DFT results

* Si2N2O (Cmc21), P on Si's site next to interstitial H: r²SCAN (remark: some electrons of P_Si–H_i(-4) may be the host's own; P_Si–H_i(-4) may not be converged; the host may rearrange around P_Si–H_i(-4); some electrons of P_Si(-3) may be the host's own) binding energy (positive if they attract) (P_Si(-3) + H_i(-1) → P_Si–H_i(-4)) -0.27 eV
* InSeS (P21/c), at 300 K: r2SCAN+rVV10 median free path (heat carriers) 32 nm, median speed (heat carriers) 1.7 km/s, median lifetime (heat carriers) 17 ps
* C6H5AgN2O2S (P212121): r2SCAN+rVV10 hole density of states mass 14 m_e, effective density of valence states at 300 K 1.4e+21 per cm³, distance to the next valence band 0.00 eV
* Cu3ZnO4 (P-43m): PBEsol density 5.910 g/cm³, mean distance to the nearest neighbour 1.938 Å, lattice constant a 4.480 Å, mean distance from Cu to its 4 nearest neighbours 1.936 Å
* ZnHg2CdS4 (Cm), -0.5% uniaxial strain along [100]: PBEsol lowest optical phonon at the zone centre (negative if imaginary) 23.37 cm⁻¹
* Pn-3m SiC2N4(111) on F-43m CdTe(111)A, fit 4: r2SCAN+rVV10 shortest distance across 2.10 Å, interface dipole 0.380 eV
* cubic Mg3P2(111) slab, terminated by 3 Mg over 3 Mg and 3 Mg: r²SCAN outer atoms move out from slab middle (Mg) -0.26 Å
* Ir3Ge(110) slab (I4/mcm), terminated by half a layer of Ir2Ge2 over Ir: r²SCAN surface energy 2.69 J/m²
* Ca3Cu2Zn2As4 (P-3m1), Al on Zn's site, in the growth that favours it most: r2SCAN with HSE06 band edges formation energy with Fermi level in mid gap 0.81 eV
* double perovskite CdSr2TeO6, vacancy-mediated Sr self-diffusion, ion charge: 2, path: the easiest: HSE06 on a learned potential's paths migration barrier 2.53 eV
* In8Mg (I4/mmm): r²SCAN field gradient Vzz (Mg) 0.05 ×10²¹ V/m², field gradient's asymmetry (Mg) 0.00, quadrupole coupling size (Mg) 0.241 MHz, highest NQR line (Mg) 0.072 MHz
* ordered FeGa0.25Al0.75(001) slab (Pmmm): the study of adsorption in BEEF-vdW (on RPBE's structures) spread of the adsorption energy of H over BEEF-vdW's ensemble 0.15 eV, spread of the adsorption energy of N over BEEF-vdW's ensemble 0.35 eV, spread of the adsorption energy of H less that of N over BEEF-vdW's ensemble 0.31 eV